MACE-MPA-0 (machine-learned potential) predicts that BaCu$_{2}$B$_{2}$ [#139] has an elastic constant C$_{44}$ of 27.18 GPa, a Hill-averaged Poisson ratio of 0.320, an aggregate compressional wave velocity V$_{P}$ of 4.294 km/s, a polycrystalline transverse sound velocity of 2.210 km/s and a Debye temperature Θ$_{D}$ from the average sound velocity of 288.7 K. MACE-MPA-0 (machine-learned potential) predicts that KGdTe2 [R-3m] has an elastic constant C$_{44}$ of 15.83 GPa, a Hill-averaged Poisson ratio of 0.258, an aggregate compressional wave velocity V$_{P}$ of 3.065 km/s, a polycrystalline transverse sound velocity of 1.750 km/s and a Debye temperature Θ$_{D}$ from the average sound velocity of 173.7 K. SevenNet-0 (machine-learned potential) gives WPt$_{5}$ [#189] an elastic constant C$_{44}$ of 44.78 GPa, a Hill-averaged Poisson ratio of 0.401, an aggregate compressional wave velocity V$_{P}$ of 4.095 km/s, a polycrystalline transverse sound velocity of 1.666 km/s and a Debye temperature Θ$_{D}$ from the average sound velocity of 224.2 K. EAM (force field) predicts that ZrTiAu [#107] (remark: doubtful: it relaxed to a cell whose proportions differ from the given one's by over 8%) has an elastic constant C$_{44}$ of 43.83 GPa, a Hill-averaged Poisson ratio of 0.397, an aggregate compressional wave velocity V$_{P}$ of 4.004 km/s, a polycrystalline transverse sound velocity of 1.653 km/s and a Debye temperature Θ$_{D}$ from the average sound velocity of 204.9 K. PET-OMat-S (machine-learned potential) predicts that MoAu$_{6}$Al [#123] (remark: not the ground state) has an elastic constant C$_{44}$ of 10.71 GPa, a Hill-averaged Poisson ratio of 0.462, an aggregate compressional wave velocity V$_{P}$ of 2.998 km/s, a polycrystalline transverse sound velocity of 0.795 km/s and a Debye temperature Θ$_{D}$ from the average sound velocity of 104.0 K. PET-OMat-S (machine-learned potential) gives SrMoAsO$_{6}$ [#149] an elastic constant C$_{44}$ of 36.88 GPa, a Hill-averaged Poisson ratio of 0.340, an aggregate compressional wave velocity V$_{P}$ of 5.494 km/s, a polycrystalline transverse sound velocity of 2.704 km/s and a Debye temperature Θ$_{D}$ from the average sound velocity of 375.6 K. GFN1-xTB (tight binding) predicts that Al$_{8}$NP$_{7}$ [#115] has an elastic constant C$_{44}$ of 49.15 GPa, a Hill-averaged Poisson ratio of 0.277, a H$_{V}$ (empirical estimate) of 5.632 GPa, an aggregate compressional wave velocity V$_{P}$ of 7.267 km/s, a polycrystalline transverse sound velocity of 4.039 km/s and a Debye temperature Θ$_{D}$ from the average sound velocity of 491.1 K. SevenNet-l3i5 (machine-learned potential) predicts that AgCu$_{2}$BiSe$_{4}$ [#121] has an elastic constant C$_{44}$ of 10.19 GPa, a Hill-averaged Poisson ratio of 0.417, an aggregate compressional wave velocity V$_{P}$ of 3.263 km/s, a polycrystalline transverse sound velocity of 1.228 km/s and a Debye temperature Θ$_{D}$ from the average sound velocity of 140.7 K. hybrid DFT (HSE06) gives Ba$_{2}$VInAl$_{2}$S$_{8}$ [#111] (on the lattice of Sr2VInAl2S8) an elastic constant C$_{44}$ of 12.82 GPa, a maximum atom-resolved spin moment of 1.815 μ_B, a Hill-averaged Poisson ratio of 0.318, an aggregate compressional wave velocity V$_{P}$ of 4.479 km/s, a polycrystalline transverse sound velocity of 2.313 km/s and a Debye temperature Θ$_{D}$ from the average sound velocity of 263.9 K. PET-OMAD-S (machine-learned potential) predicts that InBiTe2 [R3m] has an elastic constant C$_{44}$ of 22.25 GPa, a Hill-averaged Poisson ratio of 0.322, an aggregate compressional wave velocity V$_{P}$ of 2.447 km/s, a polycrystalline transverse sound velocity of 1.254 km/s and a Debye temperature Θ$_{D}$ from the average sound velocity of 130.7 K. SevenNet-0 (machine-learned potential) gives ScTaP$_{2}$ [#123] an elastic constant C$_{44}$ of 22.20 GPa, a Hill-averaged Poisson ratio of 0.372, an aggregate compressional wave velocity V$_{P}$ of 5.371 km/s, a polycrystalline transverse sound velocity of 2.421 km/s and a Debye temperature Θ$_{D}$ from the average sound velocity of 316.1 K. r2SCAN+D3(BJ) gives Bi$_{2}$Sb$_{2}$S$_{3}$ [#166] an elastic constant C$_{44}$ of 23.30 GPa and a Hill-averaged Poisson ratio of 0.255. PET-OMat-S (machine-learned potential) gives Ca$_{2}$LaSc [#99] an elastic constant C$_{44}$ of 17.82 GPa, a Hill-averaged Poisson ratio of 0.271, an aggregate compressional wave velocity V$_{P}$ of 3.581 km/s, a polycrystalline transverse sound velocity of 2.006 km/s and a Debye temperature Θ$_{D}$ from the average sound velocity of 201.1 K. MACE-MPA-0 (machine-learned potential) gives Co2AgSn [P4/mmm] an elastic constant C$_{44}$ of 85.22 GPa, a highest phonon frequency at q = 0 for the cell used in the calculation of 196.6 cm⁻¹, a Hill-averaged Poisson ratio of 0.367, an aggregate compressional wave velocity V$_{P}$ of 3.947 km/s, a polycrystalline transverse sound velocity of 1.810 km/s and a Debye temperature Θ$_{D}$ from the average sound velocity of 247.8 K. SevenNet-l3i5 (machine-learned potential) predicts that In4NAs2Bi [I-4] has an elastic constant C$_{44}$ of 21.34 GPa, a Hill-averaged Poisson ratio of 0.328, an aggregate compressional wave velocity V$_{P}$ of 3.160 km/s, a polycrystalline transverse sound velocity of 1.599 km/s and a Debye temperature Θ$_{D}$ from the average sound velocity of 176.5 K. MACE-MPA-0 (machine-learned potential) predicts that ZrTi$_{2}$CuCd$_{2}$ [#139] has an elastic constant C$_{44}$ of 61.60 GPa, a Hill-averaged Poisson ratio of 0.341, an aggregate compressional wave velocity V$_{P}$ of 4.368 km/s, a polycrystalline transverse sound velocity of 2.144 km/s and a Debye temperature Θ$_{D}$ from the average sound velocity of 271.9 K. PET-OMAD-S (machine-learned potential) gives LiVPd2 [P4/mmm] an elastic constant C$_{44}$ of 72.79 GPa, a Hill-averaged Poisson ratio of 0.251, an aggregate compressional wave velocity V$_{P}$ of 4.601 km/s, a polycrystalline transverse sound velocity of 2.653 km/s and a Debye temperature Θ$_{D}$ from the average sound velocity of 369.1 K. SOGGA predicts that mercury(II) sulfide (HgS) [#160] (on the lattice of CdS) has an elastic constant C$_{44}$ of 11.77 GPa, a Hill-averaged Poisson ratio of 0.407, an aggregate compressional wave velocity V$_{P}$ of 3.357 km/s, a polycrystalline transverse sound velocity of 1.331 km/s and a Debye temperature Θ$_{D}$ from the average sound velocity of 154.4 K. As measured, unstrained HgS (cinnabar, P3121) has a longitudinal speed of sound of 2.4 km/s and a transverse speed of sound of 1.27 km/s. As measured, unstrained HgS (phase not stated) has a Debye temperature of 152 K (calorimetric, extrapolated to 0 K). DFT (PBEsol) gives ordered InP$_{0.2}$As$_{0.6}$Sb$_{0.2}$ [#160] an elastic constant C$_{44}$ of 22.22 GPa, a Hill-averaged Poisson ratio of 0.302, a H$_{V}$ (empirical estimate) of 3.702 GPa, an aggregate compressional wave velocity V$_{P}$ of 3.976 km/s, a polycrystalline transverse sound velocity of 2.116 km/s and a Debye temperature Θ$_{D}$ from the average sound velocity of 229.5 K. PET-MAD-S 1.6 (machine-learned potential) gives AgIn2AsTe2 [I-4m2] an elastic constant C$_{44}$ of 21.56 GPa, a Hill-averaged Poisson ratio of 0.344, an aggregate compressional wave velocity V$_{P}$ of 3.396 km/s, a polycrystalline transverse sound velocity of 1.654 km/s and a Debye temperature Θ$_{D}$ from the average sound velocity of 174.3 K. MACE-MPA-0 (machine-learned potential) gives V2AgGa [P4/mmm] an elastic constant C$_{44}$ of 91.93 GPa and a Hill-averaged Poisson ratio of 0.377. MACE-MPA-0 (machine-learned potential) predicts that RbMgP$_{3}$O$_{6}$ [#146] has an elastic constant C$_{44}$ of 15.97 GPa, a Hill-averaged Poisson ratio of 0.341, an aggregate compressional wave velocity V$_{P}$ of 3.965 km/s, a polycrystalline transverse sound velocity of 1.949 km/s and a Debye temperature Θ$_{D}$ from the average sound velocity of 252.6 K. PET-OMat-S (machine-learned potential) predicts that Fe$_{4}$CoPdNi$_{2}$ [#139] has an elastic constant C$_{44}$ of 106.2 GPa, a Hill-averaged Poisson ratio of 0.296, an aggregate compressional wave velocity V$_{P}$ of 5.245 km/s, a polycrystalline transverse sound velocity of 2.821 km/s and a Debye temperature Θ$_{D}$ from the average sound velocity of 410.9 K. GFN1-xTB (tight binding) gives Sn2GeSi [P3m1] an elastic constant C$_{44}$ of 17.80 GPa, a Hill-averaged Poisson ratio of 0.348, a H$_{V}$ (empirical estimate) of 2.868 GPa, an aggregate compressional wave velocity V$_{P}$ of 4.026 km/s, a polycrystalline transverse sound velocity of 1.946 km/s and a Debye temperature Θ$_{D}$ from the average sound velocity of 214.5 K. DFT (PBEsol) predicts that LuMn$_{6}$Se$_{8}$ [#225] (remark: not the ground state) has an elastic constant C$_{44}$ of 7.58 GPa, a maximum atom-resolved spin moment of 3.918 μ_B, a Hill-averaged Poisson ratio of 0.400, an aggregate compressional wave velocity V$_{P}$ of 3.449 km/s, a polycrystalline transverse sound velocity of 1.411 km/s and a Debye temperature Θ$_{D}$ from the average sound velocity of 156.6 K. PET-OMat-S (machine-learned potential) gives Mo$_{4}$Al$_{3}$ [#139] an elastic constant C$_{44}$ of 96.39 GPa, a Hill-averaged Poisson ratio of 0.291, an aggregate compressional wave velocity V$_{P}$ of 6.317 km/s, a polycrystalline transverse sound velocity of 3.430 km/s and a Debye temperature Θ$_{D}$ from the average sound velocity of 457.1 K. PET-OMat-S (machine-learned potential) predicts that Ru$_{4}$Rh$_{3}$ [#176] has an elastic constant C$_{44}$ of 115.3 GPa, a Hill-averaged Poisson ratio of 0.280, an aggregate compressional wave velocity V$_{P}$ of 6.159 km/s, a polycrystalline transverse sound velocity of 3.406 km/s and a Debye temperature Θ$_{D}$ from the average sound velocity of 470.1 K. PET-MAD-S 1.6 (machine-learned potential) predicts that AuCu$_{4}$ [#139] has an elastic constant C$_{44}$ of 77.24 GPa, a Hill-averaged Poisson ratio of 0.356, an aggregate compressional wave velocity V$_{P}$ of 4.054 km/s, a polycrystalline transverse sound velocity of 1.917 km/s and a Debye temperature Θ$_{D}$ from the average sound velocity of 274.7 K. MACE-MPA-0 (machine-learned potential) predicts that Co$_{3}$Ni$_{3}$Cu [#176] has an elastic constant C$_{44}$ of 70.75 GPa, a Hill-averaged Poisson ratio of 0.302, an aggregate compressional wave velocity V$_{P}$ of 5.830 km/s, a polycrystalline transverse sound velocity of 3.106 km/s and a Debye temperature Θ$_{D}$ from the average sound velocity of 463.4 K. PET-OMat-S (machine-learned potential) gives MnFeCoPt [#99] an elastic constant C$_{44}$ of 113.2 GPa and a Hill-averaged Poisson ratio of 0.329. rigid-ion Morse (force field) gives Ba$_{2}$TiSnO$_{6}$ [#123] an elastic constant C$_{44}$ of 111.9 GPa, a Hill-averaged Poisson ratio of 0.257, an aggregate compressional wave velocity V$_{P}$ of 6.493 km/s, a polycrystalline transverse sound velocity of 3.714 km/s and a Debye temperature Θ$_{D}$ from the average sound velocity of 516.7 K. PET-OMat-S (machine-learned potential) predicts that VCo3 [I4/mmm] has an elastic constant C$_{44}$ of 159.4 GPa, a Hill-averaged Poisson ratio of 0.258, an aggregate compressional wave velocity V$_{P}$ of 6.405 km/s, a polycrystalline transverse sound velocity of 3.660 km/s and a Debye temperature Θ$_{D}$ from the average sound velocity of 543.1 K.